Calculated properties

I2 Sb1 Sc1 Te2 (space group C2/m) by r2SCAN+D4 => cell volume V 891.4 Å³, number of atoms in the cell 24
NiWF6 (space group R-3) by BEEF-vdW => cell volume V (hexagonal axes, 24 atoms) 331.5 Å³
Sc₃NiGa₂Al₃ intermetallic (space group P6̄2m) by r2SCAN meta-GGA => unit cell volume 153.0 Å³, number of atoms in the cell 9
MnGeO4 (space group Cmmm) by PET-OMat-S (machine-learned potential) => volume of the unit cell (12 atoms) 116.6 Å³
Ta₆CrGa intermetallic (space group Pm3̄) by MACE-MPA-0 (machine-learned potential) => cell volume (8 atoms) 135.1 Å³, volume per atom 16.89 Å³
HfNi₂Al₅ intermetallic (space group I4/mmm) by vdW-DF3-opt1 => conventional cell volume 230.3 Å³, number of formula units Z 2
BiSbTeSe2 (space group R3m) by DFT (PBEsol) => unit cell volume (hexagonal axes) 434.2 Å³, number of atoms in the cell 15
rock-salt TaC (space group Fm-3m) by DFT (PBE) => unit-cell volume (8 atoms) 89.84 Å³, volume per atom 11.23 Å³
neodymium copper oxide (NdCuO₂) (space group R3̄m) by r2SCAN meta-GGA => volume of the unit cell (hexagonal axes, Z = 3) 206.5 Å³
Cd2Si2P3Sb (space group C2) by SevenNet-l3i5 (machine-learned potential) => unit-cell volume 382.0 Å³, number of formula units Z 2
copper indium telluride (CuInTe₂) (space group P4/mmm) by PBE+D3 => volume of the conventional unit cell 101.9 Å³, number of atoms in the cell 4
IrCu₈ intermetallic (space group P3̄1m) by r2SCAN meta-GGA => unit cell volume 106.7 Å³, number of atoms in the cell 9
HfZrSn2O8 (space group C2) by r2SCAN meta-GGA => unit-cell volume 273.6 Å³, number of atoms in the cell 24
C15 CaPd2 (space group Fd-3m) by vdW-DF-cx => unit-cell volume 440.6 Å³, number of atoms in the cell 24, volume per atom 18.36 Å³
lithium nickel manganese oxide (Li₂NiMn₂O₅) (space group Immm) by r2SCAN+U => volume of the unit cell 182.6 Å³, number of formula units Z 2
In2TeSe (space group P63mc) by MACE-MPA-0+D3(BJ) (machine-learned potential) => cell volume V 261.7 Å³, number of atoms in the cell 8
copper zinc vanadium oxide (Cu₅Zn₆V₆O₂₆) (space group P1̄) by r2SCAN+U => unit cell volume 499.7 Å³, number of formula units Z 1
Th3P4-type La₃Te₄ by DFT (PBEsol) => cell volume 864.9 Å³, number of atoms in the cell 28
Ru₄RhAl₅ intermetallic (space group P4/m) by DFT (PBEsol) => unit-cell volume 131.6 Å³, number of formula units Z 1
PbGe2STe2 (space group Cm) by DFT (PBEsol) => conventional cell volume (Z = 2) 313.4 Å³
tantalum carbide (Ta₆C₅) (space group C2/m) by r2SCAN meta-GGA => unit cell volume (Z = 2) 262.5 Å³
3R-MoSSe (space group R3m) by SevenNet-l3i5+D3(BJ) (machine-learned potential) => unit cell volume (hexagonal axes, Z = 3) 164.3 Å³, volume per atom 18.26 Å³
Al6Te2Se3S (space group P3m1) by rev-vdW-DF2 => unit cell volume 317.7 Å³, number of formula units Z 1, volume per atom 26.47 Å³
TiNbCSi (space group Pmm2) by vdW-DF2 => volume of the unit cell (Z = 2) 119.3 Å³, volume per atom 14.91 Å³